Computed values

B on Si's site next to a vacancy of Si in 4H-SiC (P63mc) was studied in HSE06 hybrid DFT (remark: B_Si–v_Si(0) can rearrange into a lower defect; B_Si–v_Si can rearrange into a lower defect; shallow levels aren't counted), where its most positive stable charge state equals 0 e.
Within PET-OMat-S+D3(BJ) (machine-learned potential), HfSSe (P3m1) is found to have a lowest ω_opt(Γ) (< 0 if imaginary) of 17.90 1/cm.
monoclinic Ni2La2O5 (C2/c, no. 15) was studied in r2SCAN+U, where its average on-site force constant of La equals 170 N/m, its average on-site force constant of Ni equals 288 N/m and its average on-site force constant of O equals 169 N/m.
Within r2SCAN+rVV10, tetragonal Sn3Y2Sb (I41/amd, no. 141) is found to have a compression modulus of 65 GPa.
monoclinic NpSc2Ag2Se6 (C2/m, no. 12) was studied in r2SCAN+rVV10, where its net spin moment equals 0.00 μB per atom.
Within r2SCAN+rVV10, a (0001)-oriented surface of hexagonal AlNa3K6Sb4 (P63/mmc, no. 194) (half a plane of Sb termination above 3 K, from the bulk band edges) is found to have an E_vac − E_VBM of 2.84 eV.
Within r2SCAN meta-GGA, the P_C–Ge_C center in diamond (C) is found to have an E_bind for Ge_C^× + P_C^• → (Ge_C–P_C)^• (positive means attraction) of -1.95 eV and an E_bind for Ge_C^× + P_C^× → (Ge_C–P_C)^× (positive means attraction) of -1.69 eV.
orthorhombic CO2 (Pnma, no. 62) (at 3 GPa) was studied in HSE06+D3 (remark: doubtful: two programs disagree under rVV10), where its cell length a equals 8.618 Å.